DFT results

When PdCrO₂ delafossite (temperature: 1600) is calculated with PET-OMat, the thermal expansion anisotropy (α_max − α_min along the cell axes) from 300 K to 1600 K in MD with a universal potential is 7.1 ppm/°C.